DFT results

Within hybrid DFT (HSE06), Ga6O (space group R-3m, #166) is found to have a unit-cell volume (hexagonal axes, 42 atoms) of 871.3 Å³. KScTe2 (space group P63/mmc, #194) was studied in hybrid DFT (HSE06), where its unit cell volume (8 atoms) equals 260.8 Å³.